Simulation summary

Ta$_2$VRu$_3$ (Pmma, orthorhombic) by r2SCAN meta-GGA => magnetization 0.013 T, spin polarization P at the Fermi energy 7 %
CrRhSnO$_6$ (P4$_2$nm, tetragonal) by r²SCAN+U => magnetization 0.12 T, spin polarization P at the Fermi energy 100 %
Cu$_3$O$_2$(AsF$_6$) (C2/m, monoclinic) by r²SCAN+rVV10 => magnetization 0.14 T, spin polarization P at the Fermi energy -100 %
Sr2FeSnO6 (P4/mmm) by r²SCAN+U => magnetization 0.37 T, spin polarization P at the Fermi energy 100 %
Sr$_6$P$_2$NS (P2$_1$/c, monoclinic) by r²SCAN+rVV10 => magnetization 0.041 T, spin polarization P at the Fermi energy 91 %
Li$_4$CoFe$_3$(PO$_4$)$_4$ (Pm, monoclinic) by r²SCAN+U => magnetization 0.040 T
Pu$_3$GeC (P6$_3$/mmc, hexagonal) by r2SCAN meta-GGA => magnetization 1.76 T, spin polarization P at the Fermi energy 100 %
SrMgNiF$_6$ (P-31c, trigonal) by r²SCAN+U => magnetization 0.19 T